Task: estimate the r2SCAN+rVV10 result for Zr3Te4 (space group P63/m, hexagonal).
Answer: energy above the ground-state hull 1 meV/atom, cohesive energy (E_coh) 5.07 eV per atom, DOS at the Fermi level 0.29 per eV per atom, unrenormalized Sommerfeld coefficient γ0 4.76 mJ/(mol K²), ρ_calc 6.19 g cm⁻³ and DFT+SOC formation energy -1.069 eV per atom

Q: What does r2SCAN give for Y5S6 (space group C2/m, monoclinic)?
A: The energy above the ground-state hull is 0.0 meV/atom, the cohesive energy (E_coh) is 5.85 eV per atom, the DOS at the Fermi level is 0.37 per eV per atom, the unrenormalized Sommerfeld coefficient γ0 is 9.6 mJ/(mol K²) and the ρ_calc is 4.21 g cm⁻³.

Task: estimate the PET-OMAD-S (machine-learned potential) result for Au2In (space group I4/mmm, tetragonal).
Answer: lowest zone-center optical phonon frequency (negative if imaginary) 79.21 cm^-1, mean linear expansion coefficient α at 300 K 23.48 ×10⁻⁶ K⁻¹, linear thermal expansion coefficient perpendicular to the c axis at 300 K 22.08 ×10⁻⁶ K⁻¹, linear thermal expansion coefficient parallel to the c axis at 300 K 26.26 ×10⁻⁶ K⁻¹, Gruneisen gamma at 300 K 3.139 and isobaric heat capacity at 300 K 78.54 J/(mol K)

Q: What does r2SCAN+rVV10 give for Ba2GeAsP (space group P21/m, monoclinic)?
A: The energy above the ground-state hull is 95 meV/atom, the cohesive energy (E_coh) is 4.02 eV per atom, the DOS at the Fermi level is 0.31 per eV per atom, the unrenormalized Sommerfeld coefficient γ0 is 3.60 mJ/(mol K²) and the ρ_calc is 4.92 g cm⁻³.